Computed values

r2SCAN+DMFT at 1200 K with U = 8 eV, J = 1.2 eV and no U on the anions gives rhombohedral LiRuF6 (R-3, no. 148) (u: 8.0, j: 1.2, double counting: following, bands: r2scan, kelvin: 1200, wavelength: 633) an α_DMFT(λ = 633 nm) of 0.0 per μm.